First-principles data

When Y2MnIr3 (P63/mmc) is calculated with r2SCAN with spin–orbit coupling, the orbital moments (spins along c, Y) is -0.003 μB, the orbital moments (spins along c, Mn) is 0.013 μB, the orbital moments (spins along c, Ir) is -0.012 μB, the orbital moments (spins along [120], Y) is -0.004 μB, the orbital moments (spins along [120], Mn) is 0.070 μB and the orbital moments (spins along [120], Ir) is -0.004 μB.
When orthorhombic WTeO₆ (Imma) (element: O) is calculated with r2SCAN+U, the energy of a vacancy of O in a face is -1.21 eV.
When NaTl-type LiZn (Fd-3m) is calculated with DFT-PBEsol, the shear modulus is 30 GPa and the Young's modulus is 75 GPa.
We ran DFT-r2SCAN on Ti4NiSb2 (I4/mcm) and found that its bulk modulus is 97 GPa.
When tetragonal intermetallic Mg₃NiPd₁₂ (P4/mmm) is calculated with DFT-r2SCAN, the volume is 15 Å³/atom.
When monoclinic Sb₃AsTe₃ (C2/m) is calculated with BEEF-vdW, the density of states within about 0.4 eV of the Fermi level is 0.181 states/eV per atom.
We ran r2SCAN+rVV10 on a-La₂O₃-Nb₂O₅ (39 mol% Nb₂O₅, balance La₂O₃) (remark: a learned potential made the glass) and found that its Cahill-Pohl minimum thermal conductivity at 300 K is 0.74 W/(m K), its Cahill-Pohl minimum thermal conductivity at high temperature is 0.80 W/(m K), its longitudinal speed of sound is 4.44 km/s and its transverse speed of sound is 2.21 km/s.
We ran HSE06 with spin–orbit coupling on tetragonal CuBiOTe (P4/nmm) and found that its undoped Seebeck coefficient with scattering by density of states (300 K) is 27 μV/K, its undoped Seebeck coefficient with scattering by density of states (600 K) is -120 μV/K and its undoped Seebeck coefficient with scattering by density of states (900 K) is -105 μV/K.
When clinopyroxene FeCaSi₂O₆ is calculated with rVV10, the bulk modulus is 120 GPa. Measurements on it find a bulk modulus of 120 GPa (hedenbergite).
When rhombohedral BiTa₃K₃CsO₁₂ (R3̄m) is calculated with DFT-r2SCAN, the electron effective mass is 0.27 m_e.
We ran DFT-HSE06 on CsI2 (I4/mmm) and found that its theoretical least direct gap is 2.14 eV, its theoretical band gap with spin-orbit coupling is 1.96 eV and its theoretical least direct gap with spin-orbit coupling is 1.96 eV.
We ran r2SCAN with HSE06 band edges on a La substitutional on Sr in triclinic SrSc₂Se₄O₁₂ (P1̄) and found that its transition level above valence band (+1/-1) is 3.32 eV, its transition level below conduction band (+1/-1) is 2.31 eV, its transition level above valence band (-1/-3) is 3.91 eV and its transition level below conduction band (-1/-3) is 1.72 eV.
We ran r2SCAN with spin–orbit coupling on conduction-band electrons in orthorhombic RbOH·H₂O (Cmc2₁) and found that its Seebeck coefficient at 300 K (doping 1e+18 per cm³) is -391 μV/K, its Seebeck coefficient at 300 K (doping 1e+19 per cm³) is -202 μV/K and its Seebeck coefficient at 300 K (doping 1e+20 per cm³) is -62 μV/K.
We ran DFT-r2SCAN on La2PtAgZn (P21/m) and found that its shear modulus is 14.3 GPa, its Young's modulus is 39.4 GPa, its Poisson ratio is 0.38, its density is 8.61 g/cm³, its hydrostatic bulk modulus is 51.8 GPa and its universal anisotropy index is 1.4.
We ran DFT-HSE06 on monoclinic barium indium oxide Ba₈In₈O₁₉ (Cm) and found that its electronic permittivity is 4.09, its lowest optical vibration at Γ is 52 cm⁻¹, its highest vibration at Γ, with the longitudinal shift is 654 cm⁻¹ and its mean frequency of the polar vibrations is 143 cm⁻¹.
When tetragonal intermetallic SrIrPb (P4/nmm) (under 4 GPa pressure) is calculated with DFT-PBEsol, the volume is 24 Å³/atom.
When orthorhombic intermetallic Ca₂GaSn (Amm2) is calculated with DFT-r2SCAN, the reflectance (450 nm) is 47 %, the reflectance (550 nm) is 42 %, the reflectance (633 nm) is 51 % and the reflectance (650 nm) is 51 %.
We ran DFT-r2SCAN on monoclinic strontium aluminum silicide Sr₃AlSi₃ (C2/m) and found that its mean Bader basin volume (Sr) is 21.1 Å³, its mean Bader basin volume (Al) is 13.2 Å³ and its mean Bader basin volume (Si) is 35.7 Å³.
We ran DFT-r2SCAN on monoclinic Nb₃O₇F (Cm) (remark: signs depend on the cell's orientation) and found that its piezoelectric stress coefficient (e31) is -0.17 C/m², its piezoelectric stress coefficient (e32) is -0.23 C/m², its piezoelectric stress coefficient (e33) is 1.82 C/m² and its piezoelectric stress coefficient (e35) is 0.00 C/m².
When TlSrUBr6 (P-31c) is calculated with r2SCAN+U, the electron effective mass is 2.70 m_e.
We ran DFT (LDA) on cinnabar-type CdTe (P3121) (+1% uniaxial strain along [1-100], other dimensions held) and found that its theoretical smallest direct gap is 0.643 eV. Experimentally, unstrained CdTe (zinc blende, F-43m) has a band gap of 1.5 eV.
When a ZrSi₂(010)/Nd₂O₂Se(011̄1) junction is calculated with r2SCAN+rVV10, the shortest distance across is 2.14 Å.
We ran DFT-HSE06 on the tetragonal GaInCuAgTe₄ (101) surface (I4̄) (Ag termination above Te, from the bulk band edges) and found that its surface electron affinity is 4.1 eV.
We ran r2SCAN+rVV10 on monoclinic thallium uranium plutonium telluride Tl₃U₂PuTe₆ (C2/m) and found that its volume is 35 Å³/atom.